Simulation summary

1. CoO8Tc2 [#164]: r2SCAN+U+rVV10 conduction-band effective mass 7.10 m₀
2. Cu3KNa2P2 [#166]: r²SCAN (remark: doubtful) conduction-band effective mass 0.21 m₀
3. As2GeO5 [#36]: r²SCAN conduction-band effective mass 0.72 m₀
4. CrCs2S4Zn [#70]: r2SCAN+rVV10 conduction-band effective mass 6.70 m₀